DFT results

Calculations on triclinic CaIrBO5 [#2] with r2SCAN meta-GGA yield a main component Vzz of the EFG tensor at Ca of 5.07 ×10²¹ V/m², an asymmetry parameter of the electric field gradient at Ca of 0.68, a magnitude of e²qQ/h at the Ca site of 5.01 MHz, a highest NQR transition frequency for Ca of 1.02 MHz and an asymmetry parameter of the electric field gradient at B of 0.95.

With r2SCAN meta-GGA, we obtain for orthorhombic CeRhSi2 [#63] a main component Vzz of the EFG tensor at Rh of -1.98 ×10²¹ V/m² and an asymmetry parameter of the electric field gradient at Rh of 0.68.

Calculations on tetragonal NiMnSe2 [#123] with r2SCAN+rVV10 yield a main component Vzz of the EFG tensor at Ni of 0.68 ×10²¹ V/m², an asymmetry parameter of the electric field gradient at Ni of 0.97, a magnitude of e²qQ/h at the Ni site of 2.65 MHz, a highest NQR transition frequency for Ni of 1.52 MHz, a main component Vzz of the EFG tensor at Mn of -0.22 ×10²¹ V/m² and an asymmetry parameter of the electric field gradient at Mn of 0.08.

Calculations on trigonal Cs3CaCd2F9 [#164] with r2SCAN meta-GGA yield a main component Vzz of the EFG tensor at Ca of -0.01 ×10²¹ V/m², an asymmetry parameter of the electric field gradient at Ca of 0.00, a magnitude of e²qQ/h at the Ca site of 0.0095 MHz, a highest NQR transition frequency for Ca of 0.002 MHz, a main component Vzz of the EFG tensor at Cd of 0.029 ×10²¹ V/m² and an asymmetry parameter of the electric field gradient at Cd of 0.00.

Calculations on monoclinic CsSbSe2 [#14] with r2SCAN+rVV10 yield a main component Vzz of the EFG tensor at Cs of 4.34 ×10²¹ V/m², an asymmetry parameter of the electric field gradient at Cs of 0.12, a magnitude of e²qQ/h at the Cs site of 0.360 MHz, a highest NQR transition frequency for Cs of 0.077 MHz, a main component Vzz of the EFG tensor at Sb of -22.8 ×10²¹ V/m² and an asymmetry parameter of the electric field gradient at Sb of 0.73.

Calculations on monoclinic Sc2Nb3Si4 [#14] with r2SCAN meta-GGA yield a main component Vzz of the EFG tensor at Sc of -1.24 ×10²¹ V/m², an asymmetry parameter of the electric field gradient at Sc of 0.74, a magnitude of e²qQ/h at the Sc site of 6.62 MHz and a highest NQR transition frequency for Sc of 1.33 MHz.

With r2SCAN+U, we obtain for YbCoO3 [Pnma] a main component Vzz of the EFG tensor at Co of -2.58 ×10²¹ V/m², an asymmetry parameter of the electric field gradient at Co of 0.24, a magnitude of e²qQ/h at the Co site of 26.2 MHz and a highest NQR transition frequency for Co of 5.58 MHz.

Calculations on rhombohedral Ca3NiPt8 [#166] with r2SCAN meta-GGA yield a main component Vzz of the EFG tensor at Ni of 0.34 ×10²¹ V/m², an asymmetry parameter of the electric field gradient at Ni of 0.00, a magnitude of e²qQ/h at the Ni site of 1.34 MHz and a highest NQR transition frequency for Ni of 0.668 MHz.

With r2SCAN meta-GGA, we obtain for La4Cu3Ag [Pmm2] a main component Vzz of the EFG tensor at Ag of -8.88 ×10²¹ V/m² and an asymmetry parameter of the electric field gradient at Ag of 0.61.

With r2SCAN+rVV10, we obtain for cubic ReP2H8Br6 [#225] a main component Vzz of the EFG tensor at Br of 32.7 ×10²¹ V/m², an asymmetry parameter of the electric field gradient at Br of 0.00, a magnitude of e²qQ/h at the Br site of 244 MHz and a highest NQR transition frequency for Br of 122 MHz.

With r2SCAN+rVV10, we obtain for C18H14AuCl2PS [P-1] a main component Vzz of the EFG tensor at P of 3.59 ×10²¹ V/m², an asymmetry parameter of the electric field gradient at P of 0.29, a main component Vzz of the EFG tensor at S of -21.7 ×10²¹ V/m², an asymmetry parameter of the electric field gradient at S of 0.57, a magnitude of e²qQ/h at the S site of 36.3 MHz and a highest NQR transition frequency for S of 19.1 MHz.

Calculations on tetragonal YTiNi [#129] with r2SCAN meta-GGA yield a main component Vzz of the EFG tensor at Ni of -2.82 ×10²¹ V/m², an asymmetry parameter of the electric field gradient at Ni of 0.00, a magnitude of e²qQ/h at the Ni site of 11.1 MHz and a highest NQR transition frequency for Ni of 5.53 MHz.

Calculations on tetragonal CoRhNbO6 [#102] with r2SCAN+U yield a main component Vzz of the EFG tensor at Nb of -0.41 ×10²¹ V/m², an asymmetry parameter of the electric field gradient at Nb of 0.54, a magnitude of e²qQ/h at the Nb site of 3.21 MHz and a highest NQR transition frequency for Nb of 0.522 MHz.

Calculations on MgCd2ZnSe4 [I-4] with r2SCAN+rVV10 yield a main component Vzz of the EFG tensor at Mg of -0.23 ×10²¹ V/m², an asymmetry parameter of the electric field gradient at Mg of 0.00, a magnitude of e²qQ/h at the Mg site of 1.11 MHz, a highest NQR transition frequency for Mg of 0.334 MHz, a main component Vzz of the EFG tensor at Zn of -0.23 ×10²¹ V/m² and an asymmetry parameter of the electric field gradient at Zn of 0.00.

With r2SCAN+U, we obtain for monoclinic Ag2CrH2F8 [#12] a main component Vzz of the EFG tensor at H of 2.65 ×10²¹ V/m², an asymmetry parameter of the electric field gradient at H of 0.02, a magnitude of e²qQ/h at the H site of 0.183 MHz and a highest NQR transition frequency for H of 0.138 MHz.

With r2SCAN meta-GGA, we obtain for Zr2WSi2 [P4/mbm] a main component Vzz of the EFG tensor at Zr of -4.63 ×10²¹ V/m², an asymmetry parameter of the electric field gradient at Zr of 0.79, a magnitude of e²qQ/h at the Zr site of 19.7 MHz, a highest NQR transition frequency for Zr of 5.39 MHz, a main component Vzz of the EFG tensor at W of 12.5 ×10²¹ V/m² and an asymmetry parameter of the electric field gradient at W of 0.00.

Calculations on CaFe4Al8 [I4/mmm] with r2SCAN meta-GGA yield a main component Vzz of the EFG tensor at Ca of 1.93 ×10²¹ V/m², an asymmetry parameter of the electric field gradient at Ca of 0.00, a magnitude of e²qQ/h at the Ca site of 1.91 MHz, a highest NQR transition frequency for Ca of 0.408 MHz, a main component Vzz of the EFG tensor at Fe of -2.80 ×10²¹ V/m² and an asymmetry parameter of the electric field gradient at Fe of 0.41.

Calculations on monoclinic Cs2Cd2S3 [#12] with r2SCAN+rVV10 yield a main component Vzz of the EFG tensor at Cs of 9.60 ×10²¹ V/m², an asymmetry parameter of the electric field gradient at Cs of 0.83, a magnitude of e²qQ/h at the Cs site of 0.796 MHz, a highest NQR transition frequency for Cs of 0.158 MHz, a main component Vzz of the EFG tensor at Cd of 5.56 ×10²¹ V/m² and an asymmetry parameter of the electric field gradient at Cd of 0.48.

With r2SCAN meta-GGA, we obtain for orthorhombic La3NiGa8Al2 [#47] a main component Vzz of the EFG tensor at Ni of -1.87 ×10²¹ V/m², an asymmetry parameter of the electric field gradient at Ni of 0.73, a magnitude of e²qQ/h at the Ni site of 7.32 MHz, a highest NQR transition frequency for Ni of 3.97 MHz, a main component Vzz of the EFG tensor at Al of 3.08 ×10²¹ V/m² and an asymmetry parameter of the electric field gradient at Al of 0.39.

Calculations on orthorhombic Ba2OF2 [#72] with r2SCAN meta-GGA yield a main component Vzz of the EFG tensor at Ba of 17.9 ×10²¹ V/m², an asymmetry parameter of the electric field gradient at Ba of 0.04, a magnitude of e²qQ/h at the Ba site of 102 MHz, a highest NQR transition frequency for Ba of 51.0 MHz, a main component Vzz of the EFG tensor at O of 1.77 ×10²¹ V/m² and an asymmetry parameter of the electric field gradient at O of 0.29.

Calculations on orthorhombic LaMgSi [#62] with r2SCAN meta-GGA yield a main component Vzz of the EFG tensor at La of 6.81 ×10²¹ V/m², an asymmetry parameter of the electric field gradient at La of 0.05, a magnitude of e²qQ/h at the La site of 33.9 MHz, a highest NQR transition frequency for La of 7.27 MHz, a main component Vzz of the EFG tensor at Mg of 0.68 ×10²¹ V/m² and an asymmetry parameter of the electric field gradient at Mg of 0.72.

Calculations on monoclinic BiSn4S7 [#8] with r2SCAN+rVV10 yield a main component Vzz of the EFG tensor at Bi of -12.4 ×10²¹ V/m², an asymmetry parameter of the electric field gradient at Bi of 0.47, a magnitude of e²qQ/h at the Bi site of 127 MHz and a highest NQR transition frequency for Bi of 20.7 MHz.

With r2SCAN meta-GGA, we obtain for rhombohedral Tl2(PF6)Cl [#166] a main component Vzz of the EFG tensor at Cl of -4.00 ×10²¹ V/m², an asymmetry parameter of the electric field gradient at Cl of 0.00, a magnitude of e²qQ/h at the Cl site of 7.90 MHz and a highest NQR transition frequency for Cl of 3.95 MHz.

With r2SCAN meta-GGA, we obtain for tetragonal Sc2Pd2Ag [#127] a main component Vzz of the EFG tensor at Sc of 2.36 ×10²¹ V/m², an asymmetry parameter of the electric field gradient at Sc of 0.19, a magnitude of e²qQ/h at the Sc site of 12.5 MHz, a highest NQR transition frequency for Sc of 2.68 MHz, a main component Vzz of the EFG tensor at Pd of 7.42 ×10²¹ V/m² and an asymmetry parameter of the electric field gradient at Pd of 0.48.